Simulation summary

| compound | space group | theory | result |
|---|---|---|---|
| LaN (lanthanum nitride) | P63/mmc | DFT-r2SCAN | unit cell volume 71.44 Å³; number of atoms in the cell 4 |
| CdMnS2 | Cm | PET-OMat-S (machine-learned potential) | unit cell volume 192.9 Å³; number of atoms in the cell 8 |
| ScGaN2 | P4/nmm | PET-OMat-S (machine-learned potential) | unit cell volume 86.16 Å³; number of atoms in the cell 8 |
| K2NaLiSe2 | P-4m2 | DFT-r2SCAN | unit cell volume 160.5 Å³; number of atoms in the cell 6 |
| Pt2Cd | P-3m1 | MS0 | unit cell volume (3 atoms) 47.54 Å³ |
| Nd2CN2O2 | P-3m1 | DFT-PBEsol | unit cell volume 104.6 Å³; number of formula units Z 1; volume per atom 14.94 Å³ |
| ZrFeH2 | Cmmm | DFT-PBEsol | unit cell volume 136.9 Å³; number of formula units Z 4 |
| Sr2ZrNi3Sb4 | P-4m2 | AM05 | unit cell volume (Z = 1) 219.0 Å³ |
| Nb2VC2 | P4/mbm | PET-MAD-S 1.6 (machine-learned potential) | unit cell volume 112.5 Å³; number of formula units Z 2 |
| tetragonal rutile tin dioxide | - | SCAN | unit cell volume (Z = 2) 72.29 Å³ |
| HfZr3Cu2 | P4mm | PET-OMat-S (machine-learned potential) | unit cell volume 115.4 Å³; number of formula units Z 1 |
| Sr2Pt2In | C2/c | DFT-r2SCAN | unit cell volume (Z = 4) 503.6 Å³; volume per atom 25.18 Å³ |
| MgGaVO4 | Imma | r²SCAN+U | unit cell volume 296.2 Å³; number of formula units Z 4 |
| Hf4NbN4 | I4/m | DFT-PBEsol | unit cell volume 222.3 Å³; number of formula units Z 2 |
| orthorhombic beryllium silicon nitride | - | r²SCAN+rVV10 | unit cell volume (Z = 4) 133.0 Å³ |
| RbPrCdTe3 | Cmcm | r²SCAN+rVV10 | unit cell volume (24 atoms) 887.3 Å³ |
| CaO4 | P2/m | DFT-PBEsol | unit cell volume (5 atoms) 63.05 Å³; volume per atom 12.61 Å³ |
| Cu4Hg8PtGa3S16 | I-4 | DFT-r2SCAN | unit cell volume (64 atoms) 1410 Å³ |
| YRh3Sb | I4mm | DFT-r2SCAN | unit cell volume (Z = 2) 190.0 Å³ |
| dolomite-type BaB2SnO6 | - | DFT-HSE06 | unit cell volume (hexagonal axes, 30 atoms) 387.7 Å³; volume per atom 12.92 Å³ |
| Sn6SSeTe4 | P-3m1 | DFT-r2SCAN | unit cell volume (Z = 1) 359.9 Å³ |
| Pt5PdGe2Si | Amm2 | SevenNet-0 (machine-learned potential) | unit cell volume 280.2 Å³; number of formula units Z 2 |
| Dy2CuAu | Fm-3m | MS1 | unit cell volume (16 atoms) 350.1 Å³ |
| natrotantite (Na2Ta4O11) | - | DFT-PBE | unit cell volume (hexagonal axes, 102 atoms) 1259 Å³ |
| Rb5KSOTe | P4mm | DFT-r2SCAN | unit cell volume 406.4 Å³; number of formula units Z 1 |
| CsTlIBr | P4/mmm | DFT-PBE | unit cell volume 197.9 Å³; number of atoms in the cell 4 |
| TbCuB5O10 | Ibam | r²SCAN+U | unit cell volume (Z = 4) 673.9 Å³ |
| Ta4GeC3 | P-43m | DFT (LDA) | unit cell volume 124.6 Å³; number of formula units Z 1 |
| AgCuAl | P3m1 | DFT-PBE | unit cell volume (3 atoms) 45.85 Å³ |
| Ti3AgN2 | P63/mmc | MACE-MPA-0 (machine-learned potential) | unit cell volume 148.4 Å³; number of formula units Z 2 |
| LaYTi2O6 | Fm-3m | revPBE | unit cell volume (40 atoms) 492.2 Å³ |
| Na2PuSnCl8 | P2/m | r²SCAN+U | unit cell volume (Z = 1) 337.4 Å³ |